Computed values

crystal  space group  system  method  vacuum work function [eV]
ScAl3  P63/mmc  (10-10) surface, ending in half a plane of Al over Sc2Al2  r2SCAN meta-GGA  3.83
tetragonal IrRhCo2 (100) surface  I-4m2  3.6 Å film  DFT (PBEsol)  5.05